- amorphous Si0.75Ti0.19Zn0.06Ox: r²SCAN (remark: a learned potential made the glass) static dielectric constant 5.485
- amorphous Al48La34Hf18 oxynitride with 48% N: r²SCAN (remark: a learned potential made the glass) static dielectric constant 18.789
- amorphous Zn0.48Sn0.35Ga0.17Ox: r²SCAN (remark: a learned potential made the glass) static dielectric constant 14.0
- amorphous Al0.78Ta0.22Ox: r²SCAN (remark: a learned potential made the glass) static dielectric constant 10.829
- amorphous S0.51As0.28Se0.21: r²SCAN (remark: a learned potential made the glass) static dielectric constant 7.797
- amorphous Al0.36Si0.3Hf0.27Ti0.07Ox: r²SCAN (remark: a learned potential made the glass) static dielectric constant 8.710
- amorphous silicon-nitrogen (67 at.% Si and 33 at.% N, 2.591 g/cm3): r²SCAN (remark: a learned potential made the glass) static dielectric constant 12.443
- amorphous Ge15In7Se78: r²SCAN (remark: a learned potential made the glass) static dielectric constant 10.4